* MgCdSSe (space group R3m, no. 160): PET-OMat-S (machine-learned potential) unit-cell volume (hexagonal axes) 317.7 Å³, number of formula units Z 3
* Cu4WO5 (space group I-4): r2SCAN unit-cell volume (20 atoms) 282.6 Å³
* ReMo$_2$Te$_6$ (space group C2/m, no. 12): rVV10 conventional cell volume 482.1 Å³, number of formula units Z 2, volume per atom 26.78 Å³
* ReRh2Pt (space group Pmma): r2SCAN unit cell volume 114.4 Å³, number of formula units Z 2, volume per atom 14.30 Å³
* HfB$_{12}$ (space group Fm$\bar{3}$m, no. 225): PET-OMat-S (machine-learned potential) cell volume (52 atoms) 401.5 Å³
* In$_3$GaTe$_2$Se$_2$ (space group Pm, no. 6): r²SCAN+D3(BJ) unit cell volume (8 atoms) 252.5 Å³
* NbCr$_2$InB$_4$ (space group Pmmm, no. 47): PET-OMat-S (machine-learned potential) volume of the unit cell (8 atoms) 83.71 Å³
* Ta$_3$Mo$_4$ (space group R3m, no. 160): PBEsol unit cell volume (hexagonal axes, Z = 3) 340.5 Å³, volume per atom 16.21 Å³
* SnGe$_2$N$_4$ (space group Pm, no. 6): PET-MAD-S 1.6 (machine-learned potential) conventional cell volume 191.3 Å³, number of atoms in the cell 14
* Ag$_5$Te$_2$Se (space group C2/c, no. 15): PBEsol cell volume V 788.7 Å³, number of formula units Z 4, volume per atom 24.65 Å³
* USn$_3$ (space group P4/mmm, no. 123): LDA cell volume 91.78 Å³, number of formula units Z 1
* TaCuAl (space group Imma): MACE-MPA-0 (machine-learned potential) unit cell volume (Z = 4) 173.3 Å³